Calculated properties

Compound & Symmetry & Case & Theory & Remark & Result \\
\hline
amorphous Sn71W16Mg13 oxide & - & - & r2SCAN+rVV10 & a learned potential made the glass; this method failed its lab check; its conductivities tend to be low & Allen-Feldman thermal conductivity (100 K) 0.384 W/(m K); Allen-Feldman thermal conductivity (150 K) 0.516 W/(m K); Allen-Feldman thermal conductivity (200 K) 0.607 W/(m K); Allen-Feldman thermal conductivity (250 K) 0.671 W/(m K); Allen-Feldman thermal conductivity (400 K) 0.775 W/(m K); Allen-Feldman thermal conductivity (500 K) 0.807 W/(m K) \\
SrCaCu4O4 & I-4m2 & +2.25% shear strain between [100] and [001] & HSE06 & doubtful: the cells may differ in a second way, such as a distortion that only some of them made, so their differences needn't come from the stated change & calculated band gap 2.97 eV \\
cubic V3Sb(100)/orthorhombic BeSiN2(010) stack & - & - & r2SCAN+rVV10 & this method failed a lab check: work of separation & work of separation 3.06 J/m² \\
B20 PtGa & - & - & r²SCAN & - & phonon-limited resistivity at 300 K 28.0 μΩ cm \\
SrCa2Ni9 & #166 & - & r²SCAN & - & field gradient Vzz (Sr) 6.46 ×10²¹ V/m²; field gradient's asymmetry (Sr) 0.00; quadrupole coupling size (Sr) 47.6 MHz; highest NQR line (Sr) 7.94 MHz; field gradient Vzz (Ca) 0.29 ×10²¹ V/m²; field gradient's asymmetry (Ca) 0.00 \\
TiNbSe2 & P63/mmc & double counting: fixed, bands: pbesol, kelvin: 600 & PBEsol+DMFT at 600 K with a fixed double counting, paramagnetic & - & paramagnet's gap by DMFT 0.0 eV; mass enhancement by DMFT 1.23; electronic heat capacity coefficient γ by DMFT, per formula unit 7.1 mJ/(mol K²); paramagnet's largest lasting local moment along one axis by DMFT 0.23 μB; largest instantaneous local moment along one axis by DMFT 1.73 μB \\
crystalline CuTa/amorphous HfO2, with 4.5 interfacial O atoms per nm² & - & - & r2SCAN with HSE06 band edges & a learned potential made the glass; doubtful & hole barrier 3.906 eV \\
NbCuSi & #129 & - & r²SCAN & - & states at the Fermi level 0.15 per eV per atom \\